monoclinic WSeS [C2/m] by r²SCAN+D3(BJ) → conventional cell volume 230.7 Å³, number of atoms in the cell 12
UCu2Si2 [I4/mmm] by HSE06 → cell volume 161.6 Å³, number of atoms in the cell 10
hexagonal KLiS [P6̄m2] by WC → cell volume V (Z = 1) 68.17 Å³
tetragonal ZnAs₂O₄ [P4₂/mbc] by r²SCAN → unit-cell volume 399.6 Å³, number of formula units Z 4, volume per atom 14.27 Å³
cubic Ce₃FeIn [Pm3̄m] by r²SCAN → unit cell volume 129.6 Å³, number of formula units Z 1, volume per atom 25.91 Å³
monoclinic Ga₃Al₂Sb₅ [C2] by r²SCAN → volume of the unit cell 582.0 Å³, number of formula units Z 2
orthorhombic Ti₂RuAl [Immm] by r²SCAN → conventional cell volume (Z = 2) 121.7 Å³
trigonal Si₃Ge₂Sn [P3m1] by GFN1-xTB (tight binding) → cell volume (12 atoms) 291.5 Å³
orthorhombic Mn₅Co [Cmmm] by PET-OMat-S (machine-learned potential) → volume of the conventional unit cell (Z = 2) 134.0 Å³
hexagonal WBiI [P6̄m2] by rev-vdW-DF2 → cell volume 152.8 Å³, number of atoms in the cell 6
orthorhombic CdGa₄Sb₄Se [Pmn2₁] by r²SCAN+rVV10 → cell volume V (20 atoms) 568.0 Å³, volume per atom 28.40 Å³
tetragonal ErOsSi [P4/nmm] by r²SCAN → unit cell volume (Z = 2) 113.4 Å³
orthorhombic Sn₂Si₃ [Imm2] by GFN1-xTB (tight binding) → unit cell volume 520.2 Å³, number of formula units Z 4
Nb2Pt3Co3 [P-4m2] by MACE-MPA-0 (machine-learned potential) → unit cell volume (8 atoms) 113.7 Å³
hexagonal CuW₆N₉ [P6̄2m] by r²SCAN → cell volume (16 atoms) 192.2 Å³, volume per atom 12.01 Å³
monoclinic NaCa₄GaO₆ [C2/m] by r²SCAN → volume of the conventional unit cell (24 atoms) 303.4 Å³
rhombohedral Mg₆B₁₄O₂₆(SO₄) [R3] by PBEsol → unit cell volume (hexagonal axes) 1365 Å³, number of atoms in the cell 153, volume per atom 8.920 Å³
rock-salt VN [Fm3̄m] by WC → unit cell volume (Z = 4) 68.06 Å³
orthorhombic CoMoTeO₆ [P2₁2₁2] by r²SCAN+U+rVV10 → unit cell volume (Z = 2) 231.1 Å³
trigonal Cd₂ZnTe₃ [P3m1] by PBEsol → unit cell volume (Z = 1) 190.7 Å³, volume per atom 31.78 Å³
Co4GeSi3 [P21] by PBEsol → cell volume V 175.5 Å³, number of atoms in the cell 16
trigonal CaRe₂O₈ [P3̄m1] by LDA (remark: doubtful: it relaxed to a cell whose proportions differ from the given one's by over 8%) → cell volume V 159.5 Å³, number of atoms in the cell 11, volume per atom 14.50 Å³
rhombohedral Rb₂K₂CdSb₂ [R3̄m] by PET-OMat-S (machine-learned potential) → unit-cell volume (hexagonal axes, Z = 3) 1018 Å³
Ba4SiGe3N8 [P-4] by HSE06 → unit cell volume 244.9 Å³, number of formula units Z 1